DFT results

Ba₃Sc₄O₉ (space group #166), La_Ba defect, 6c (0, 0, 0.42) by r2SCAN with HSE06 band edges -> unpaired electrons (charge +1) 0.00, unpaired electrons (charge 0) 1
NASICON-type RbSn₂(PO₄)₃, C_O defect, at (0.04, 0.22, 0.2), Wyckoff 18f by r2SCAN with HSE06 band edges -> unpaired electrons (charge +2) 0.00, unpaired electrons (charge -1) 1, unpaired electrons (charge -2) 0.00
FeSi₄P₄ (space group #1), O_P defect, 1a site at (0.76, 0.64, 0.56) by r2SCAN with HSE06 band edges -> unpaired electrons (charge +1) 0.00, unpaired electrons (charge 0) 1, unpaired electrons (charge -1) 0.00
AlV₃O₉ (space group #15), v_V defect, at (0.12, 0.1, 0.18), Wyckoff 8f by r2SCAN with HSE06 band edges (remark: further charges may be stable) -> unpaired electrons (charge +1) 2, unpaired electrons (charge -1) 2, unpaired electrons (charge -2) 1, unpaired electrons (charge -3) 0.00
CdSc2Se4 (space group Fd-3m), Se on Cd's site by r2SCAN+rVV10 with HSE06 band edges (remark: further charges may be stable) -> unpaired electrons (charge +2) 0.00, unpaired electrons (charge +1) 1, unpaired electrons (charge 0) 0.00
BaTi₂F₁₀ (space group #15), La_Ba defect by r2SCAN with HSE06 band edges (remark: further charges may be stable; Its formation energy is below zero at every Fermi level, so either the crystal takes up this defect in bulk, or a competing phase that would limit it isn't listed) -> unpaired electrons (charge +1) 0.00, unpaired electrons (charge 0) 1
Ca2HfZrO6 (space group P21/c), La on Ca's site by r2SCAN with HSE06 band edges (remark: further charges may be stable) -> unpaired electrons (charge +1) 0.00, unpaired electrons (charge 0) 1
hexagonal SrAl₂O₄ (space group #173), La_Sr defect, 2a site at (0, 0, 0) by r2SCAN with HSE06 band edges (remark: further charges may be stable) -> unpaired electrons (charge +1) 0.00, unpaired electrons (charge 0) 1
MoSeS (space group P-6m2), Mo vacancy, site 1d at 1/3 2/3 0.5 by r2SCAN+rVV10 with HSE06 band edges -> unpaired electrons (charge +1) 1
Ca3In2Si3O12 (space group Ia-3d), Al on Si's site by r2SCAN with HSE06 band edges (remark: further charges may be stable) -> unpaired electrons (charge 0) 1, unpaired electrons (charge -1) 0.00
Cs₅Nb₂S₄Cl₉ (space group #71), V_Cs defect, 2a site at (0, 0, 0) by r2SCAN+rVV10 with HSE06 band edges (remark: further charges may be stable) -> unpaired electrons (charge 0) 1, unpaired electrons (charge -1) 0.00
Cu₂TiTe₃ (space group #12), V_Te defect, 4i position, fractional coordinates 0.42, 0, 0.64 by r2SCAN with HSE06 band edges (remark: further charges may be stable) -> unpaired electrons (charge +1) 1